Simulation summary

Within HSE06 with spin–orbit coupling, conduction electrons in Cs3ReO5 (Cmcm, #63) is found to have a Seebeck coefficient S at T = 600 K and doping concentration 1e+18 cm⁻³ of -703 uV/K, a Seebeck coefficient S at T = 600 K and doping concentration 1e+19 cm⁻³ of -504 uV/K, a Seebeck coefficient S at T = 600 K and doping concentration 1e+20 cm⁻³ of -307 uV/K and a Seebeck coefficient S at T = 600 K and doping concentration 1e+21 cm⁻³ of -115 uV/K.
Within r2SCAN with spin–orbit coupling, conduction electrons in Na2Ba2B10O17(OH)2 (C2, #5) is found to have a Seebeck coefficient S at T = 600 K and doping concentration 1e+18 cm⁻³ of -529 uV/K, a Seebeck coefficient S at T = 600 K and doping concentration 1e+19 cm⁻³ of -332 uV/K, a Seebeck coefficient S at T = 600 K and doping concentration 1e+20 cm⁻³ of -151 uV/K and a Seebeck coefficient S at T = 600 K and doping concentration 1e+21 cm⁻³ of -36 uV/K.
Within HSE06, holes in TbTaO4 (P2/c) is found to have a Seebeck coefficient S at T = 600 K and doping concentration 1e+18 cm⁻³ of 715 uV/K, a Seebeck coefficient S at T = 600 K and doping concentration 1e+19 cm⁻³ of 517 uV/K, a Seebeck coefficient S at T = 600 K and doping concentration 1e+20 cm⁻³ of 324 uV/K and a Seebeck coefficient S at T = 600 K and doping concentration 1e+21 cm⁻³ of 161 uV/K.
Conduction electrons in Ag3HfF7 (Cm, #8) was studied in r2SCAN with spin–orbit coupling, where its Seebeck coefficient S at T = 600 K and doping concentration 1e+18 cm⁻³ equals -531 uV/K, its Seebeck coefficient S at T = 600 K and doping concentration 1e+19 cm⁻³ equals -335 uV/K, its Seebeck coefficient S at T = 600 K and doping concentration 1e+20 cm⁻³ equals -153 uV/K and its Seebeck coefficient S at T = 600 K and doping concentration 1e+21 cm⁻³ equals -42 uV/K.
Conduction electrons in BaSr5S6 (C2/m, #12) was studied in HSE06 with spin–orbit coupling, where its Seebeck coefficient S at T = 600 K and doping concentration 1e+18 cm⁻³ equals -585 uV/K, its Seebeck coefficient S at T = 600 K and doping concentration 1e+19 cm⁻³ equals -388 uV/K, its Seebeck coefficient S at T = 600 K and doping concentration 1e+20 cm⁻³ equals -198 uV/K and its Seebeck coefficient S at T = 600 K and doping concentration 1e+21 cm⁻³ equals -56 uV/K.
Conduction electrons in KTaB2O6 (Pmn2_1, #31) was studied in HSE06 with spin–orbit coupling, where its Seebeck coefficient S at T = 600 K and doping concentration 1e+18 cm⁻³ equals -644 uV/K, its Seebeck coefficient S at T = 600 K and doping concentration 1e+19 cm⁻³ equals -446 uV/K, its Seebeck coefficient S at T = 600 K and doping concentration 1e+20 cm⁻³ equals -256 uV/K and its Seebeck coefficient S at T = 600 K and doping concentration 1e+21 cm⁻³ equals -101 uV/K.
Holes in Ba2ZnO3 (C2/c, #15) was studied in HSE06 with spin–orbit coupling, where its Seebeck coefficient S at T = 600 K and doping concentration 1e+18 cm⁻³ equals 768 uV/K, its Seebeck coefficient S at T = 600 K and doping concentration 1e+19 cm⁻³ equals 570 uV/K, its Seebeck coefficient S at T = 600 K and doping concentration 1e+20 cm⁻³ equals 371 uV/K and its Seebeck coefficient S at T = 600 K and doping concentration 1e+21 cm⁻³ equals 174 uV/K.
Holes in Ba2SrO3 (P-3m1, #164) was studied in r2SCAN with spin–orbit coupling, where its Seebeck coefficient S at T = 600 K and doping concentration 1e+18 cm⁻³ equals 826 uV/K, its Seebeck coefficient S at T = 600 K and doping concentration 1e+19 cm⁻³ equals 628 uV/K, its Seebeck coefficient S at T = 600 K and doping concentration 1e+20 cm⁻³ equals 430 uV/K and its Seebeck coefficient S at T = 600 K and doping concentration 1e+21 cm⁻³ equals 239 uV/K.
Within r2SCAN with spin–orbit coupling, electrons in WMo3Te6Se2 (P-6m2) (remark: The undoped crystal's own electrons and holes change the coefficient by 10 μV/K or more up to 10¹⁸ per cm³ at 600 K and up to 10¹⁹ at 900 K, and the second set's often at heavier doping and lower temperature too. Those values hang on the gap, and on giving electrons and holes the same relaxation time. r2SCAN usually makes a gap too narrow) is found to have a Seebeck coefficient S at T = 600 K and doping concentration 1e+18 cm⁻³ of -269 uV/K, a Seebeck coefficient S at T = 600 K and doping concentration 1e+19 cm⁻³ of -298 uV/K and a Seebeck coefficient S at T = 600 K and doping concentration 1e+20 cm⁻³ of -115 uV/K.
Holes in Sr2Ca3Sb4 (P2_1/c, #14) was studied in r2SCAN with spin–orbit coupling (remark: The undoped crystal's own electrons and holes change the coefficient by 10 μV/K or more up to 10¹⁸ per cm³ at 300 K, up to 10²⁰ at 600 K and up to 10²⁰ at 900 K, and the second set's often at heavier doping and lower temperature too. Those values, of which some even have their sign reversed, hang on the gap, and on giving electrons and holes the same relaxation time. r2SCAN usually makes a gap too narrow. HSE06 gives these bands a gap of 0.52 eV), where its Seebeck coefficient S at T = 600 K and doping concentration 1e+18 cm⁻³ equals -80 uV/K, its Seebeck coefficient S at T = 600 K and doping concentration 1e+19 cm⁻³ equals -2 uV/K, its Seebeck coefficient S at T = 600 K and doping concentration 1e+20 cm⁻³ equals 214 uV/K and its Seebeck coefficient S at T = 600 K and doping concentration 1e+21 cm⁻³ equals 95 uV/K.
Electrons in BaScSe2F (P4/mmm) was studied in r2SCAN with spin–orbit coupling, where its Seebeck coefficient S at T = 600 K and doping concentration 1e+18 cm⁻³ equals -516 uV/K, its Seebeck coefficient S at T = 600 K and doping concentration 1e+19 cm⁻³ equals -320 uV/K, its Seebeck coefficient S at T = 600 K and doping concentration 1e+20 cm⁻³ equals -145 uV/K and its Seebeck coefficient S at T = 600 K and doping concentration 1e+21 cm⁻³ equals -46 uV/K.
Holes in TiRuRhAl (F-43m) was studied in HSE06 with spin–orbit coupling, where its Seebeck coefficient S at T = 600 K and doping concentration 1e+18 cm⁻³ equals 191 uV/K, its Seebeck coefficient S at T = 600 K and doping concentration 1e+19 cm⁻³ equals 322 uV/K, its Seebeck coefficient S at T = 600 K and doping concentration 1e+20 cm⁻³ equals 162 uV/K and its Seebeck coefficient S at T = 600 K and doping concentration 1e+21 cm⁻³ equals 50 uV/K.